DFT results

mercury fluoride (HgF2) (P4_2/mnm) / PET-MAD-S 1.6+D3(BJ) (machine-learned potential) / unit-cell volume (Z = 2): 99.73 Å³ / volume per atom: 16.62 Å³